DFT results

## crystalline Zr3WN4 on amorphous ZrO2
r2SCAN with HSE06 band edges results
remark: a learned potential made the glass; doubtful
hole barrier height: 4.268 eV

## amorphous 25Y2O3·17.9Al2O3·32.9ZrO2·24.3HfO2
r²SCAN results
remark: a learned potential made the glass
static relative permittivity: 18.163

## BaNd2MnS5 (I4/mcm)
r²SCAN results
formation enthalpy: -2.13 eV per atom

## MgRb2C2O6 (R-3m)
GGA-PBEsol results
static relative permittivity: 6.7

## CuMoVTa (F-43m)
PET-OMat-S (machine-learned potential) results
lowest zone-center optical phonon frequency (negative if imaginary): 141.0 cm⁻¹

## ordered Sr2CuW0.2Mo0.8O6 (C2/m)
r2SCAN+U results
volume per atom: 12.4 A^3/atom

## Ca2HfSnO6 (P21/c)
r²SCAN results
rms displacement of Sn along the a axis at 298 K: 0.053 Å
b-axis RMS displacement of Sn at 298 K: 0.052 Å
Sn c-axis RMS displacement at 298 K: 0.052 Å
rms displacement of O along the a axis at 298 K: 0.079 Å
b-axis RMS displacement of O at 298 K: 0.080 Å
O c-axis RMS displacement at 298 K: 0.082 Å

## RuMn4Zr5 (P4/mmm)
GGA-PBEsol results
maximum spin magnetic moment on a single atom: 0.936 Bohr magnetons

## PtCo (Cm)
r²SCAN results
computed energy gap including spin-orbit interaction: 0.00 eV
experiment: PtCo (P4/mmm): band gap 0 eV (metallic, no gap)

## FeMn7Ca3Sr5O24 (Cm)
r2SCAN+U results
crystallographic density D_x: 5.31 g/cc

## Ga4BiAs3 (Amm2)
r2SCAN+rVV10 results
fraction of incident sunlight absorbed by an opaque specimen: 61 %
VLT (10 nm film): 32 %
spectral extent of optical hyperbolicity: 0.00 eV
average imaginary part of the interband relative permittivity (800–2500 nm): 2.6

## V4MgO9 (P4/n)
r2SCAN+U shifted to the HSE06 gap results
ordinary refractive index at 589 nm: 1.97
n_c(589 nm): 2.26

## A-lanthanum oxide (10-10) surface, half a plane of O termination above LaO, from the bulk band edges
HSE results
E_vac − E_CBM: 0.15 eV
experiment: La2O3 (P-3m1): surface electron affinity 1.9 eV

## AgCuPtMg3Y3 (P-6)
r²SCAN results
formation enthalpy: -0.52 eV per atom

## Sc2MgIr2 (Immm)
r²SCAN results
Drude plasma frequency: 3.89 eV
v_F,rms: 4.55 ×10⁵ m/s
ρλ: 15.6 ×10⁻¹⁶ Ω m²
lowest free-carrier plasma energy: 3.39 eV
plasma frequency along the direction where it is highest: 4.63 eV
resistivity scaling figure of merit ρλ for the best axis: 11.2 ×10⁻¹⁶ Ω m²

## TiNiSi-type SnPtLa (Pnma)
r²SCAN results
unscreened intraband plasma energy: 3.03 eV
minimum principal-axis bare plasma energy ħω_p,min: 2.56 eV
lowest plasmon energy ħω_pl: 12.94 eV
fraction of incident sunlight absorbed by an opaque specimen: 50 %
VLT (10 nm film): 30 %
spectral extent of optical hyperbolicity: 0.00 eV

## a-LaTaO4/4H-SiC heterojunction
r²SCAN results
remark: a learned potential made the glass
density of the insulating layer: 6.99 g/cc
optical dielectric constant of the insulator: 4.05

## SrAl2S4 (Fddd), S vacancy, site 32h at 0.0 0.25 0.67
r2SCAN with HSE06 band edges results
remark: further charges may be stable
number of unpaired electrons (q = +2): 0.00
number of unpaired electrons (q = 0): 0.00
number of unpaired electrons (q = -1): 1
number of unpaired electrons (q = -2): 0.00

## AuPd6H3 (P1)
r²SCAN results
real part ε_1 of the complex permittivity for 633 nm light: -8.5
imaginary part of the relative permittivity at 633 nm: 18

## Nb2C (diniobium carbide) (P-3m1)
rev-vdW-DF2 results
density of electronic states g(E) within roughly 0.2 eV on either side of the Fermi level: 0.459 states/eV per atom
Fermi-surface average of v_F: 2.960 10⁵ m/s

## Ir9W2V (P4/mmm)
r²SCAN results
volume per atom: 14.3 A^3/atom

## Ga9Hf2Sc (P4/mmm)
r²SCAN results
mean Bader basin volume V_Bader of Sc: 11.1 Å3
mean Bader basin volume V_Bader of Hf: 14.9 Å3
mean Bader basin volume V_Bader of Ga: 17.8 Å3

## Na2CuCrF7 (Pnma)
HSE results
largest magnitude of the magnetisation integrated over one Cr-centred atomic sphere: 2.42 Bohr magnetons
largest magnitude of the magnetisation integrated over one Cu-centred atomic sphere: 0.83 Bohr magnetons

## Ca2NCl (calcium nitride chloride) (R-3m)
r²SCAN results
elastic tensor component C11: 138 GPa
elastic tensor component C12: 38.1 GPa
elastic tensor component C13: 30.1 GPa
elastic tensor component C33: 116 GPa
elastic tensor component C44: 36.8 GPa
elastic tensor component C14: 4.6 GPa

## IrFeTi2 (110) surface (P4/mmm), d_slab = 8.4 Å
GGA-PBEsol results
surface energy γ: 2.32 J/m^2

## Ga3CuAs2Te2 (P-4m2), +1% (110) biaxial strain
GGA-PBEsol results
volume per atom: 24.9 A^3/atom

## ordered Hf0.5Zr0.5Zn2 (100) surface (Immm), d_slab = 6.4 Å
r²SCAN results
density of electronic states g(E) within roughly 0.2 eV on either side of the Fermi level: 0.953 states/eV per atom

## CoPSe (cobalt phosphoselenide) (Pca2_1), (100) facet, d_slab = 11.0 Å
GGA-PBEsol results
surface energy γ: 1.29 J/m^2

## SrMg2Al2N4 (P4/m), site: Sr2
an estimate of Ce³⁺'s light (r2SCAN+U ΔSCF and a learned potential's force constants) results
estimated Stokes shift for trivalent cerium: 0.17 eV
estimated bandwidth of each component of the Ce³⁺ emission doublet at room temperature: 175 meV

## alpha-titanium, +1.5% shear, axes [11-20] and [1-100]
PET-OMat-S (machine-learned potential) results
elastic strain energy: 0.972 meV atom⁻¹
τ: 1.050 GPa

## La2YZnTe5 (Cmc21)
r2SCAN+rVV10 results
volume per atom: 30.5 A^3/atom

## Ni2AgCuAl6 (P3m1)
r²SCAN results
formation enthalpy: -0.37 eV per atom